First-principles data

1. fluorite-type H$_{2}$La: r2SCAN meta-GGA volume of the conventional unit cell (12 atoms) 181.9 Å³